First-principles data

Crystal	Case	Method	Remark	Formation energy for q = +1 [eV]	Formation energy for q = 0 [eV]	Formation energy for q = -1 [eV]
non-crystalline Si2N2O	Cl incorporated on the O site, site average at EF = Ev, μ values from the Cl2 and O2 molecules	r²SCAN	the same calculation in HSE06 failed its lab check in oxides; a learned potential made the glass	3.03	5.25	7.35